Formula	Symmetry	Case	measured	Functional	Remark	Result
BaLaCoNbO6	P1, no. 1	-	-	r2SCAN+U	-	energy above hull 26 meV/atom; density 6.58 g/cm³
Ca2PtH4	Pmmn, no. 59	-	-	r2SCAN	-	volume 13.5 Å³ per atom
TbDyAg2Te4	Cmm2, no. 35	-	-	r2SCAN+rVV10	-	electron mass (along c) 0.32 m_e; electron mass (along a) 0.60 m_e; electron mass (along b) 0.83 m_e
RbK2H2F	I4/mmm, no. 139	(001) biaxial strain, ε_∥ = +1.5%, ε_⊥ = 0	-	HSE06+BSE	-	binding energy of the lowest direct exciton 1.278 eV; energy of the lowest bright exciton 3.643 eV; refractive index at 589 nm with excitons 1.821
Ba4BiTe2Br	I4/mmm, no. 139	-	-	r2SCAN+rVV10	-	computed least direct gap with spin-orbit coupling 0.32 eV
Zn4GeSb3	Pm-3m	-	-	PET-OMAD-S (machine-learned potential)	-	lowest optical phonon at the zone centre (negative if imaginary) -41.10 cm⁻¹
V3Mo3Sn2	R32, no. 155	neutral Mo_Sn center, 32-atom supercell, referenced to the pure elements	-	PBEsol	-	formation energy 0.74 eV
Ba2Zn4In3Sn	P-4m2, no. 115	-	-	r2SCAN	-	elastic constant (C11) 72.6 GPa; elastic constant (C12) 28.1 GPa; elastic constant (C13) 35.7 GPa; elastic constant (C33) 75.3 GPa; elastic constant (C44) 20.9 GPa; elastic constant (C66) 25.6 GPa
Pb4CdSe2Te3	R3m, no. 160	-	-	MACE-MPA-0 (machine-learned potential)	-	lowest optical phonon at the zone centre (negative if imaginary) 26.44 cm⁻¹
cubic gallium arsenide (100)/cubic copper(I) bromide (100) junction, fit 2	-	-	the interface of GaAs with CuBr: valence band offset = 0.85 eV (GaAs's edge is the higher, photoemission), conduction band offset = 0.74 eV (in size, photoemission)	HSE06	not checked against measurements	valence offset (film less substrate) -0.19 eV; conduction offset (film less substrate) -1.04 eV
K4CeY3S8	R-3m, no. 166	-	-	r2SCAN+rVV10 shifted to the HSE06 gap	-	refractive index at long wavelengths 2.00; electronic permittivity 3.99; refractive index at 589 nm 2.05; birefringence at long wavelengths 0.083; birefringence at 589 nm 0.095; Abbe number 26
NiIrGa	P3m1, no. 156	-	-	r2SCAN	-	sizes of spin moments (with spin-orbit coupling, Ir) 0.15 μB; net spin moment (with spin-orbit coupling) 0.48 μB per formula unit
GeO (germanium monoxide)	P2_12_12_1, no. 19	300 K	-	r2SCAN	-	lattice thermal conductivity 2.6 W/(m K); isotopically pure lattice thermal conductivity 2.7 W/(m K); lattice thermal conductivity in 100 nm grains 2.0 W/(m K); lattice thermal diffusivity 1.2 mm²/s; isochoric heat capacity 2.22 MJ/(m³ K); heat capacity weighted anharmonic linewidth percent of frequency 2.8
B3AsP2	Cmc21	gap: HSE06, wavelength: 589, thickness: 500	-	r2SCAN	-	computed Kane energy of the transition across the least direct gap 0.03 eV
Sr2Ga2Sn3	C2/m, no. 12	-	-	r2SCAN	-	colour CIELAB (L*) 80; colour CIELAB (a*) 1; colour CIELAB (b*) -3; colour CIELAB (C*) 3
Na2BaHgSb2	Pmc2_1, no. 26	-	-	the study of doping limits (r2SCAN+rVV10, against HSE06's band edges)	-	n-type doping limit below the conduction-band bottom -0.41 eV
I-42m Cu2HgSiTe4(110) on R3m Sb2TeSe2(0001)	-	-	-	r2SCAN+rVV10 with HSE06 band edges	-	valence offset (film less substrate) 0.33 eV
Im-3m W(110) on P63/mmc Os(10-11), fit 3	-	-	-	r2SCAN+rVV10	-	work of separation 6.57 J/m²; shortest distance across 2.49 Å; contact potential -0.319 eV
chernovite-(Y) (yttrium arsenate)	-	-	-	HSE06	-	formation energy -2.50 eV per atom
PrAu2Si2	I4/mmm, no. 139	-	-	r2SCAN	-	rms displacement along one axis at 298 K (Pr) 0.079 Å; rms displacement along one axis at 298 K (Au) 0.098 Å; rms displacement along one axis at 298 K (Si) 0.083 Å
Mg2GaAsN4	Pmn2_1, no. 31	-	-	r2SCAN	-	computed band gap 2.63 eV
Ge–Te–Se glass (26 at.% Ge, 31 at.% Te and 43 at.% Se)	-	-	-	r2SCAN	a learned potential made the glass	static dielectric constant 11.717
ZrNb2ReS8	P3m1	-	-	r2SCAN	doubtful: it includes the strain energy of another functional's geometry	formation energy -1.09 eV per atom
TaRh2Ni	P4/mmm	neutral H interstitial, 32-atom cell, from the pure elements	-	vdW-DF-C09	doubtful: it includes the strain energy of another functional's geometry	formation energy -0.31 eV
BaCa(BO3)F	Cm	-	-	r2SCAN	-	elastic constant (C46) 1.1 GPa
PtF4 (platinum tetrafluoride)	Fdd2, no. 43	Li_i center	-	r2SCAN with HSE06 band edges	-	zero phonon line (hole capture at charge 0) 2.32 eV; relaxation energy (hole capture at charge 0) 0.30 eV; mean phonon energy (hole capture at charge 0) 57 meV; lower bound on the Huang Rhys factor (hole capture at charge 0) 5.3; classical barrier to nonradiative capture (hole capture at charge 0) 3.34 eV; emission peak if radiative (hole capture at charge 0) 2.01 eV
KCuVCl5	C2/c	-	-	r2SCAN+U	-	electron effective mass 5.10 electron masses
CoSc3O6(11-23) surface	R-3, no. 148	spin-paired calculation	-	r2SCAN	may be polar	surface energy 1.64 J/m²
TiS3 (titanium trisulfide)	P2_1/m, no. 11	(100) facet, S termination above S and Ti, from the bulk band edges	-	r2SCAN+rVV10	-	surface electron affinity 4.89 eV
Ca2Zn2Al	Immm	-	-	r2SCAN	-	interband ε2 (0.5 eV) 30; interband ε2 (0.75 eV) 34; interband ε2 (1 eV) 42; interband ε2 (1.25 eV) 39; interband ε2 (1.5 eV) 29; interband ε2 (2 eV) 15
SiO2 (silica)	P2_1, no. 4	shear strain of +3% between the [100] and [010] directions	unstrained SiO2 (hexagonal, P3121): band gap = 8.9 eV (direct)	r2SCAN	-	computed band gap 6.31 eV
K2Fe(AsO4)2	P-3, no. 147	-	-	r2SCAN+U	-	energy above hull 83 meV/atom; density 3.37 g/cm³